Simulation summary

| crystal | symmetry | system | functional | remark | defect formation energy E^f for a mid-gap Fermi level [eV] |
|---|---|---|---|---|---|
| As3Ga5Se3 | Pmm2, orthorhombic | C_{As} center, 1c site at fractional coordinates (0.5, 0, 0.25), growth optimized for forming this defect | r²SCAN+rVV10 with HSE06 band edges | - | 1.54 |
| scandium aluminate perovskite | Pnma, orthorhombic | O_{i} center, under the most favorable growth conditions for the defect | r²SCAN with HSE06 band edges | further charges may be stable | 4.34 |
| P2Sr2Zn | Ibam, orthorhombic | H_{i} center, under the most favorable growth conditions for the defect | r²SCAN+rVV10 with HSE06 band edges | - | 1.15 |
| Cu2O4W | P-1, triclinic | Cl_{O} center, Wyckoff 2i, x = 0.49, y = 0.45, z = 0.66, growth conditions giving the defect its lowest formation energy | r²SCAN with HSE06 band edges | - | 2.04 |
| GeO4Ti | Cmmm, orthorhombic | Sb_{Ge} center, under the most favorable growth conditions for the defect | r²SCAN with HSE06 band edges | further charges may be stable | -0.98 |
| InLaS3 | Pnma, orthorhombic | Cr_{In} center, under the most favorable growth conditions for the defect | r²SCAN with HSE06 band edges | - | 0.10 |
| AcBi3S6 | P2_1/m, monoclinic | Mg_{Ac} center, under the most favorable growth conditions for the defect | r²SCAN+rVV10 with HSE06 band edges | - | 1.28 |
| AgIn3P2Se2 | P-4m2, tetragonal | Ag_{In} center, Wyckoff 1d, x = 0, y = 0, z = 0.5, most favourable chemical potentials for this defect | r²SCAN+rVV10 with HSE06 band edges | further charges may be stable | 1.72 |
| wurtz-stannite AgCd2GaS4 | - | Ag_{Cd} center, under the most favorable growth conditions for the defect | r²SCAN with HSE06 band edges | - | 0.32 |
| AgInMg2Se4 | I-42m, tetragonal | V_{Se} center, under the most favorable growth conditions for the defect | r²SCAN+rVV10 with HSE06 band edges | further charges may be stable | 2.38 |
| CuMg2AlSe4 | I-42m | interstitial H, in the growth that favours it most | r²SCAN with HSE06 band edges | - | 1.89 |
| LiSTl | P4/nmm, tetragonal | V_{Tl} center, under the most favorable growth conditions for the defect | r²SCAN+rVV10 with HSE06 band edges | - | 0.53 |
| GeMg6O8 | Fm-3m, cubic | N_{O} center, 24e position (0.23, 0, 0), grown under conditions most conducive to this defect | r²SCAN with HSE06 band edges | - | 3.30 |
| AsCu4KS4 | P2_1, monoclinic | V_{S} center, Wyck. 2a, frac. coords. 0.34 0.44 0.95, most defect-favoring growth limit | r²SCAN with HSE06 band edges | further charges may be stable | 1.30 |
| CdCu2GeS2Se2 | C2, monoclinic | Co_{Cu} center, under the most favorable growth conditions for the defect | r²SCAN with HSE06 band edges | further charges may be stable | 0.54 |
| wurtzite magnesium selenide | - | F_{Se} center, under the most favorable growth conditions for the defect | r²SCAN+rVV10 with HSE06 band edges | - | 1.08 |